Calculated properties

formula  space group  method  F 2p PDOS per atom integrated over occupied states  band center ε_2p − EF of occupied F states [eV]
KHgZnF6  P-31c  r²SCAN  5.7  -2.54